- niobium(IV) selenide [No. 194]: PBE+D3(BJ) volume of the conventional unit cell (Z = 2) 127.7 Å³
- CuMg₅O₆ [No. 12]: DFT (r2SCAN) volume of the unit cell (Z = 2) 224.4 Å³
- NdPd3Si2 [C2/m]: DFT (r2SCAN) conventional cell volume (Z = 6) 619.6 Å³
- La₂Rh₂Ga₃ [No. 12]: DFT (r2SCAN) unit cell volume (Z = 2) 287.3 Å³
- CsRbH2Se2 [P1]: DFT-PBEsol unit cell volume 182.7 Å³, number of formula units Z 1, volume per atom 30.45 Å³
- Tl₄Si₂Te₅Se [No. 5]: r²SCAN+rVV10 cell volume V 844.6 Å³, number of atoms in the cell 24
- Ba2GaSe4 [P21/c]: DFT (LDA) unit cell volume (Z = 8) 1599 Å³
- KBa₂O₆Cl [No. 166]: DFT (r2SCAN) volume of the conventional unit cell (hexagonal axes) 423.7 Å³, number of formula units Z 3
- CuS2 [P42/mnm]: DFT (r2SCAN) volume of the unit cell (Z = 4) 268.4 Å³
- Janus SnSSe [No. 156]: DFT (LDA) volume of the conventional unit cell 69.06 Å³, number of atoms in the cell 3
- NiH₆C₄O₆ [No. 14]: r²SCAN+U+rVV10 cell volume V 291.4 Å³, number of formula units Z 2
- NdTe2 [P4/nmm]: optB86b-vdW cell volume V (Z = 2) 182.6 Å³
- YGa₂InN₄ [No. 10]: DFT-PBEsol unit-cell volume (8 atoms) 91.25 Å³
- Ba3RaPd2O6 [C2]: r²SCAN+rVV10 volume of the unit cell 422.2 Å³, number of formula units Z 2, volume per atom 17.59 Å³
- WSSe [No. 164]: PET-OMAD-S+D3(BJ) (machine-learned potential) unit cell volume 106.1 Å³, number of formula units Z 2
- AlTaO4 [I-4m2]: MACE-MPA-0 (machine-learned potential) unit cell volume 141.6 Å³, number of formula units Z 2, volume per atom 11.80 Å³